With Boltzmann equation in PET-MAD, on a structure that the potential relaxed and DFT didn't, we obtain for Ga2AuAgTe4 [I-4] (temperature: 300) a MLIP-BTE average phonon linewidth normalized by frequency at 300 K of 13.63 %.